Simulation summary

We ran r2SCAN with spin–orbit coupling on mobile electrons in barium trisulfide (space group P2$_{1}$2$_{1}$2) and found that its Seebeck coefficient at 300 K (doping 1e+18 per cm³) is -437 μV/K, its Seebeck coefficient at 300 K (doping 1e+19 per cm³) is -244 μV/K, its Seebeck coefficient at 300 K (doping 1e+20 per cm³) is -88 μV/K and its Seebeck coefficient at 300 K (doping 1e+21 per cm³) is -29 μV/K.
When electrons in Bi2Te2O7 (space group C2/m) is calculated with HSE06 with spin–orbit coupling, the Seebeck coefficient at 300 K (doping 1e+18 per cm³) is -545 μV/K, the Seebeck coefficient at 300 K (doping 1e+19 per cm³) is -352 μV/K, the Seebeck coefficient at 300 K (doping 1e+20 per cm³) is -194 μV/K and the Seebeck coefficient at 300 K (doping 1e+21 per cm³) is -91 μV/K.
When mobile electrons in potassium gold selenide K$_{3}$AuSe$_{2}$ (space group R-3c) is calculated with HSE06 with spin–orbit coupling, the Seebeck coefficient at 300 K (doping 1e+18 per cm³) is -409 μV/K, the Seebeck coefficient at 300 K (doping 1e+19 per cm³) is -218 μV/K and the Seebeck coefficient at 300 K (doping 1e+20 per cm³) is -71 μV/K.
We ran r2SCAN with spin–orbit coupling on mobile electrons in tin disulfide (space group R-3m) and found that its Seebeck coefficient at 300 K (doping 1e+18 per cm³) is -568 μV/K, its Seebeck coefficient at 300 K (doping 1e+19 per cm³) is -371 μV/K, its Seebeck coefficient at 300 K (doping 1e+20 per cm³) is -184 μV/K and its Seebeck coefficient at 300 K (doping 1e+21 per cm³) is -45 μV/K.